First-principles data

SevenNet-l3i5+D3(BJ) (machine-learned potential) gives CuTaO$_3$ [R$\bar{3}$c, #167] a unit cell volume (hexagonal axes, 30 atoms) of 332.9 Å³ and a volume per atom of 11.10 Å³.